Simulation summary

According to HSE06 + SOC, electrons in Tl2PtCl6 (Fm-3m) has a highest power factor normalised by the relaxation time at 300 K of 9.4 ×10¹⁰ W/(m K² s), a highest power factor normalised by the relaxation time at 600 K of 24 ×10¹⁰ W/(m K² s) and a highest power factor normalised by the relaxation time at 900 K of 35 ×10¹⁰ W/(m K² s). At the LDA level, TiCoGe (P6$_{3}$/mmc) shows an E$_{f}$ of -0.7 eV per atom. According to r²SCAN+rVV10, Li$_{2}$SnSe$_{3}$ (Cc) has a magnetic moment per atom of 0.0 μB/atom. At the r²SCAN level, Y$_{5}$Pt$_{6}$ (Cmmm) shows a theoretical electronic band gap of 0.0 eV. At the r²SCAN level, NiRhPd (Cm) shows a maximum ρλ over the transport axes of 11.2 ×10⁻¹⁶ Ω m² and a transport spin polarization of 19 %. According to GGA-PBEsol, Ag$_{2}$CuSbSe$_{4}$ (I-42m) has an elastic stiffness coefficient c$_{33}$ of 75.45 GPa, an elastic stiffness coefficient c$_{44}$ of 20.99 GPa, a ν$_{VRH}$ of 0.392, a polycrystalline longitudinal elastic wave velocity v$_{l}$ of 3.619 km/s, a polycrystalline shear wave velocity of 1.523 km/s and a θ$_{D}$ from the mean sound velocity of 175.3 K. At the HSE level, Ba$_{2}$TiVS$_{6}$ (C2/m) shows a theoretical electronic band gap of 0.3 eV. According to HSE, Mg14CrVO16 (P4/mmm) has a theoretical electronic band gap of 2.9 eV.